At the r²SCAN level, Tm5Zr3Ni16As12 [P-62m, No. 189] shows a unit-cell volume of 536.0 Å³ and a number of formula units Z of 1.

According to r2SCAN+D3(BJ), F [P21/c] (remark: doubtful: it relaxed to a cell whose proportions differ from the given one's by over 8%) has a unit-cell volume (4 atoms) of 52.63 Å³ and a volume per atom of 13.16 Å³.

According to r²SCAN, AuBiAs6P8 [Pnma] has a unit-cell volume of 1548 Å³, a number of atoms in the cell of 64 and a volume per atom of 24.19 Å³.

According to r²SCAN, skutterudite rhodium triarsenide has a unit-cell volume (Z = 8) of 614.1 Å³.

According to GGA-PBEsol, LiAlO2 [R3m] has a unit-cell volume (hexagonal axes) of 121.1 Å³ and a number of atoms in the cell of 12.

According to r2SCANh, sulvanite-type copper tantalum selenide has a unit-cell volume (8 atoms) of 183.4 Å³.

At the MS-B86bl level, SrPdAs [P6_3/mmc, No. 194] shows a unit-cell volume of 144.9 Å³, a number of atoms in the cell of 6 and a volume per atom of 24.16 Å³.

At the r²SCAN level, Zn3InAlSe5S [R3, No. 146] shows a unit-cell volume (hexagonal axes) of 794.6 Å³, a number of atoms in the cell of 33 and a volume per atom of 24.08 Å³.

At the PET-OMat-S (machine-learned potential) level, Sc3Rh4Zn [R-3m, No. 166] shows a unit-cell volume (hexagonal axes, 24 atoms) of 384.0 Å³.

At the GGA-PBE level, HgGeO3 [R-3c] shows a unit-cell volume (hexagonal axes) of 343.1 Å³ and a number of atoms in the cell of 30.

At the r²SCAN level, Zn3BN3 [P4/mmm] shows a unit-cell volume of 72.59 Å³ and a number of formula units Z of 1.

At the r2SCAN+rVV10 level, IrP2O5 [Cm, No. 8] shows a unit-cell volume (Z = 20) of 2021 Å³.

At the r²SCAN level, TaFe2 [P6_3/mmc, No. 194] shows a unit-cell volume (Z = 4) of 162.0 Å³ and a volume per atom of 13.50 Å³.

According to r2SCAN+rVV10, Li2Tl3InI6 [C2/m, No. 12] has a unit-cell volume (Z = 2) of 873.6 Å³ and a volume per atom of 36.40 Å³.

At the LC-ωPBE level, molybdic anhydride (MoO3) [P6_3, No. 173] shows a unit-cell volume (8 atoms) of 97.03 Å³ and a volume per atom of 12.13 Å³.

According to r2SCAN0, BaTa2O6 [P-31m] has a unit-cell volume of 139.6 Å³ and a number of formula units Z of 1.

According to PET-OMAD-S (machine-learned potential), ZrAuMg4 [P6/mmm, No. 191] has a unit-cell volume of 116.7 Å³ and a number of atoms in the cell of 6.

At the r2SCAN+rVV10 level, Zn2InNS2 [Cmc2_1, No. 36] shows a unit-cell volume (24 atoms) of 430.6 Å³.

At the r²SCAN level, Sc3ZrIr4 [R-3m, No. 166] shows a unit-cell volume (hexagonal axes) of 408.2 Å³ and a number of atoms in the cell of 24.

According to r²SCAN, Mg2ZnTe3 [Cc, No. 9] has a unit-cell volume (24 atoms) of 767.0 Å³.

At the r²SCAN level, HfZrCO [R3m, No. 160] shows a unit-cell volume (hexagonal axes, Z = 3) of 150.9 Å³ and a volume per atom of 12.58 Å³.

At the vdW-DF-cx level, LiAsBr4 [C2/m, No. 12] shows a unit-cell volume (12 atoms) of 320.7 Å³.

At the r2SCAN+rVV10 level, NaSrCd2GeBi [P21/m] shows a unit-cell volume (Z = 2) of 322.1 Å³.

According to LDA, rutile NiF2 [P42/mnm] has a unit-cell volume (Z = 2) of 61.78 Å³.